Simulation summary

We ran r2SCAN+U on Cr₂NiO₆Ti (R3) and found that its NN Ti–O separation is 1.89 Å, its NN Cr–O separation is 1.96 Å and its NN Ni–O separation is 2.01 Å. We ran DFT (r2SCAN) on CuMnPt₆ (Fm-3m) and found that its C11 is 313 GPa, its C12 is 193 GPa and its C44 is 102 GPa. When Sb on Te's site in Ba2P2TeO9 (P-1) is calculated with DD-RSH-CAM, the E(+/−) - E_VBM is 3.25 eV and the E_CBM - E(+/−) is 3.83 eV. We ran DFT (r2SCAN) on the (1 1 0) surface of Cu₃OPSe₃ (Cm) (terminated by half a plane of Se over Cu, from the bulk band edges) and found that its surface ionisation energy is 5.02 eV.